Simulation summary

crystal  symmetry  method  enthalpy of formation [eV per atom]
Ca2PdPt3Ga4  P-4m2  r²SCAN  -0.93
HfCoAs  Pnma  r²SCAN  -0.77
MgHg2Zn3Se6  P3m1  GGA-PBEsol  -0.57
hexagonal YTi3N4  P6_3/mmc  r2SCAN+SOC  -1.86
Ca2BiI  P3m1  PET-OMat-S+D3(BJ) (machine-learned potential)  -1.21
hexagonal Zr6PdSn2  P-62m  r²SCAN  -0.52
monoclinic Al2SnO5  C2/c  r2SCAN+rVV10  -2.78
monoclinic Zr3Au4Ga2  C2/m  r²SCAN  -0.62